Computed values

* monoclinic Gd(OH)Se in No. 11: r2SCAN+rVV10 magnetic moment 0.00 μB per formula unit
* cubic MnIn<sub>30</sub>SiAs<sub>32</sub> in No. 215: r2SCAN+rVV10 (remark: the magnetic order is undecided) magnetic moment 0.00 μB per formula unit
* cubic Ba<sub>2</sub>PoMnO<sub>6</sub> in No. 225: PBEsol+SOC (remark: not the ground state) magnetic moment 3.00 μB per formula unit
* cubic Ta<sub>3</sub>SiN<sub>4</sub> in No. 221: r²SCAN magnetic moment 0.00 μB per formula unit
* tetragonal Gd<sub>2</sub>Ta<sub>2</sub>O<sub>5</sub>N<sub>2</sub> in No. 98: r²SCAN magnetic moment 0.00 μB per formula unit
* orthorhombic Cu<sub>3</sub>Co in No. 47: rVV10 (remark: another spin order may be lower) magnetic moment 1.49 μB per formula unit
* orthorhombic MnFe<sub>2</sub>Pt<sub>2</sub>Co<sub>7</sub> in No. 25: BLYP (remark: another spin order may be lower) magnetic moment 20.52 μB per formula unit
* hexagonal ScPtSn in No. 189: r²SCAN magnetic moment 0.00 μB per formula unit
* tetragonal RbLiBa<sub>2</sub>SCl<sub>4</sub> in No. 140: r²SCAN magnetic moment 0.00 μB per formula unit
* MgMnRu2 in R-3m: HSE12s (remark: another spin order may be lower) magnetic moment 2.89 μB per formula unit
* monoclinic TaNb<sub>3</sub>V<sub>4</sub>O<sub>20</sub> in No. 6: r²SCAN magnetic moment 0.00 μB per formula unit
* monoclinic CoNi<sub>2</sub>Cu in No. 10: GGA-PBE (remark: another spin order may be lower) magnetic moment 2.69 μB per formula unit
* TaWSe in P4/nmm: optB86b-vdW magnetic moment 0.00 μB per formula unit
* Cs3CeF6 in Fm-3m: r²SCAN magnetic moment 1.0 μB per formula unit
* monoclinic Zr<sub>2</sub>VTe<sub>6</sub> in No. 12: r2SCAN+D3(BJ) (remark: other calculations of this phase find no net moment) magnetic moment 1.67 μB per formula unit
* trigonal MnPd<sub>2</sub>O<sub>6</sub> in No. 162: optB86b-vdW+U magnetic moment 3.00 μB per formula unit
* GdGe26Si26Sb in R3m: r²SCAN magnetic moment 0.00 μB per formula unit
* rhombohedral Lu<sub>2</sub>PtHgSn<sub>2</sub> in No. 160: HSE magnetic moment 0.00 μB per formula unit
* monoclinic H<sub>4</sub>FeO<sub>2</sub>Br<sub>2</sub> in No. 12: LDA+U (remark: other calculations of this phase find no net moment) magnetic moment 4.00 μB per formula unit
* PdTe2 in P-3m1: r2SCAN+D4 magnetic moment 0.00 μB per formula unit
* DyMg in Pm-3m: r²SCAN (remark: 4f moments left out) magnetic moment 0.00 μB per formula unit
* Ti4MoC5 in R-3m: r²SCAN magnetic moment 0.00 μB per formula unit
* Pu3Br7F in Cm: r2SCAN+rVV10 magnetic moment 0.00 μB per formula unit
* monoclinic Sb<sub>4</sub>Se<sub>3</sub>S<sub>3</sub> in No. 11: r2SCAN+rVV10 magnetic moment 0.00 μB per formula unit
* Cs24Pr8Sb15O45(BO3) in P3m1: r²SCAN (remark: 4f moments left out) magnetic moment 0.00 μB per formula unit
* triclinic RbTlPb<sub>2</sub>S<sub>3</sub> in No. 2: r2SCAN+rVV10 magnetic moment 0.00 μB per formula unit
* orthorhombic Y<sub>5</sub>Co<sub>5</sub>In in No. 63: r²SCAN magnetic moment 0.00 μB per formula unit
* monoclinic Pb<sub>2</sub>PtMoH<sub>12</sub> in No. 12: GGA-PBE (remark: another spin order may be lower) magnetic moment 2.24 μB per formula unit
* FeRu5 in Amm2: r²SCAN magnetic moment 0.00 μB per formula unit
* Ni3Si2 in P-3m1: r²SCAN magnetic moment 0.00 μB per formula unit
* monoclinic Cs<sub>4</sub>IrO<sub>4</sub> in No. 12: r²SCAN (remark: other calculations of this phase find no net moment) magnetic moment 3.00 μB per formula unit
* orthorhombic La<sub>2</sub>NiPdMn<sub>2</sub>Ge<sub>4</sub> in No. 21: HISS (remark: another spin order may be lower) magnetic moment 8.95 μB per formula unit